{"compound": "orthorhombic InLi₃S₂", "space_group": "Cmme, No. 67", "method": "PBEsol", "unit cell volume [Å³]": 604.2, "number of atoms in the cell": 24, "volume per atom [Å³]": 25.17}
{"compound": "hexagonal La₃CoAl₃Si₂", "space_group": "P6̄2m, No. 189", "method": "HSE06", "unit-cell volume [Å³]": 193.0, "number of formula units Z": 1}